{"compound": "melanothallite (Cl₂Cu₂O)", "method": "a test of r2SCAN+U's magnetic order (no splitting calculated)", "remark": "not an altermagnet", "HSE06-calculated average altermagnetic (AM) splitting of opposite-spin bands [eV]": 0.000}
{"compound": "orthorhombic MoBr₃ (molybdenum bromide)", "space_group": "Fddd", "method": "a study of an altermagnet's splitting in HSE06 (with r2SCAN+U+rVV10's k-mesh correction)", "remark": "from a coarse k-mesh", "HSE06-calculated average altermagnetic (AM) splitting of opposite-spin bands [eV]": 0.029}